At the Boltzmann equation in the hybrid HSE06 level, NaNdMo2O8 (I-4) shows a relative coherence contribution to the lattice thermal conductivity at 300 K (BTE, HSE06) of 14.63 %, a HSE06 Boltzmann-transport lattice thermal conductivity anisotropy (highest/lowest direction) at 300 K of 1.25, a HSE06 Boltzmann-transport lattice thermal conductivity κ_l along the poorest-conducting direction at 300 K of 1.91 W/mK, a mode-averaged relative phonon linewidth ⟨Γ/ω⟩ (HSE06 + BTE, 300 K) of 3.08 % and a Tr(κ_ph)/3 at 300 K at the HSE06 level of 2.23 W/mK. According to Boltzmann equation in the hybrid HSE06, Fe2SiO4 (Pnma) has a relative coherence contribution to the lattice thermal conductivity at 300 K (BTE, HSE06) of 14.90 % and a mode-averaged relative phonon linewidth ⟨Γ/ω⟩ (HSE06 + BTE, 300 K) of 3.22 %. According to Boltzmann equation in the hybrid HSE06, CdAl4As4Se (R3m) has a relative coherence contribution to the lattice thermal conductivity at 300 K (BTE, HSE06) of 0.56 %, a HSE06 Boltzmann-transport lattice thermal conductivity anisotropy (highest/lowest direction) at 300 K of 3.73, a HSE06 Boltzmann-transport lattice thermal conductivity κ_l along the poorest-conducting direction at 300 K of 5.84 W/mK, a mode-averaged relative phonon linewidth ⟨Γ/ω⟩ (HSE06 + BTE, 300 K) of 0.57 %, a direction-averaged lattice thermal conductivity κ_lat at 300 K from the HSE06 phonon BTE of 16.47 W/mK and a κ_l,avg (HSE06, T = 300 K, grain size 20 nm) of 4.04 W/mK. According to Boltzmann equation in the hybrid HSE06, CsCuPTeSe2 (#14) has a relative coherence contribution to the lattice thermal conductivity at 300 K (BTE, HSE06) of 31.00 %, a HSE06 Boltzmann-transport lattice thermal conductivity anisotropy (highest/lowest direction) at 300 K of 2.85, a HSE06 Boltzmann-transport lattice thermal conductivity κ_l along the poorest-conducting direction at 300 K of 0.20 W/mK, a mode-averaged relative phonon linewidth ⟨Γ/ω⟩ (HSE06 + BTE, 300 K) of 4.30 % and a Tr(κ_ph)/3 at 300 K at the HSE06 level of 0.36 W/mK. At the Boltzmann equation in the hybrid HSE06 level, Co3(C2O4)(SeO3)2 (#12) shows a relative coherence contribution to the lattice thermal conductivity at 300 K (BTE, HSE06) of 11.16 % and a mode-averaged relative phonon linewidth ⟨Γ/ω⟩ (HSE06 + BTE, 300 K) of 3.69 %.